compound; symmetry; theory; result
Sn3SiO8; P2/m; SevenNet-l3i5 (machine-learned potential); "unit cell volume 136.5 Å³; number of formula units Z 1"
trigonal lithium strontium magnesium phosphide Li₂SrMgP₂; P3̄m1; r2SCANh; unit-cell volume (Z = 1) 110.6 Å³